Simulation summary

1. Cu3Sn (space group P6_3/mmc): LDA unit-cell volume 107.6 Å³, number of formula units Z 2, volume per atom 13.45 Å³
2. BaNp2F8 (space group C2/m): r2SCAN unit-cell volume 345.2 Å³, number of formula units Z 2
3. (PBrCl2)(PBr2Cl) (space group P1): r2SCAN+D4 unit-cell volume 248.1 Å³, number of formula units Z 1
4. HfPt6Ga (space group P4/mmm): r2SCAN unit-cell volume 124.2 Å³, number of atoms in the cell 8, volume per atom 15.52 Å³
5. Zr2InN (space group R3m): mBEEF unit-cell volume (hexagonal axes) 207.5 Å³, number of atoms in the cell 12
6. Li2PbBiCl8 (space group P2/m): r2SCAN+rVV10 unit-cell volume (12 atoms) 301.3 Å³, volume per atom 25.11 Å³
7. Sn5O6 (space group P2_1/c): HSE06+D3 unit-cell volume 363.9 Å³, number of formula units Z 2, volume per atom 16.54 Å³
8. Li2AcPuO6 (space group R-3): r2SCAN unit-cell volume (hexagonal axes, 30 atoms) 418.5 Å³